Calculated properties

| Formula | Symmetry | Method | Square root of the Fermi-surface average of v_F² [10⁵ m/s] | ω<sub>p</sub>,a [eV] | ω<sub>p</sub> (E ∥ b) [eV] | ħω_p,c [eV] |
|---|---|---|---|---|---|---|
| tetragonal Ga<sub>2</sub>CN | P-4m2 | r²SCAN | 6.79 | 5.71 | 5.71 | 1.92 |
| GeNb5Se8 | C2/m | r²SCAN | 2.61 | 1.24 | 2.33 | 1.27 |
| orthorhombic Ca<sub>3</sub>Cu<sub>4</sub>Sn<sub>4</sub> | Immm | r²SCAN | 5.00 | 4.17 | 3.49 | 3.70 |
| monoclinic V<sub>4</sub>CN | C2/m | r²SCAN | 3.45 | 4.25 | 3.98 | 4.06 |